Calculated properties

With r2SCAN, we obtain for L12 scandium trialuminide a cell volume V (Z = 1) of 68.30 Å³. With PBEsol, we obtain for hexagonal lanthanum oxysulfide a cell volume V (5 atoms) of 95.95 Å³. Calculations on Nb2VRu3Si3 (Amm2) with SevenNet-0 (machine-learned potential) yield a cell volume V of 263.9 Å³ and a number of formula units Z of 2. Calculations on LuCo(BO3)2 (R-3) with r2SCAN+U yield a cell volume V (hexagonal axes, Z = 3) of 284.1 Å³ and a volume per atom of 9.470 Å³. With r2SCAN, we obtain for SrSi (strontium monosilicide) (No. 62) a cell volume V (8 atoms) of 220.6 Å³ and a volume per atom of 27.57 Å³. With vdW-DF-cx, we obtain for SnSe (tin selenide) (No. 36) a cell volume V (8 atoms) of 208.6 Å³. Calculations on NbP (niobium phosphide) (No. 109) with PET-OMAD-S (machine-learned potential) yield a cell volume V of 124.6 Å³ and a number of formula units Z of 4. Calculations on Ti4CrGa3 (I4/mmm) with r2SCAN yield a cell volume V (Z = 2) of 240.1 Å³. With r2SCAN, we obtain for Al4FeY (No. 51) a cell volume V of 205.8 Å³ and a number of atoms in the cell of 12. Calculations on Sn6Zn7K4Sb10 (No. 160) with HSE06 yield a cell volume V (hexagonal axes) of 2449 Å³ and a number of atoms in the cell of 81. With r2SCAN+D3(BJ), we obtain for La3LuO4Bi4S8 (No. 107) a cell volume V (40 atoms) of 889.1 Å³. Calculations on TlYO3 (No. 155) with LDA yield a cell volume V (hexagonal axes) of 426.6 Å³, a number of atoms in the cell of 30 and a volume per atom of 14.22 Å³. With MACE-MPA-0 (machine-learned potential), we obtain for Mn12SiGe3 (Pm-3m) a cell volume V of 187.5 Å³ and a number of formula units Z of 1. Calculations on Al10IrCuCo8 (No. 10) with SevenNet-l3i5 (machine-learned potential) yield a cell volume V (20 atoms) of 240.5 Å³. Calculations on AuCs4H3 (No. 47) with r2SCAN+rVV10 yield a cell volume V of 285.3 Å³, a number of formula units Z of 1 and a volume per atom of 35.66 Å³. With vdW-DF-cx, we obtain for Ta2CSeTe (No. 156) a cell volume V (5 atoms) of 91.63 Å³ and a volume per atom of 18.33 Å³.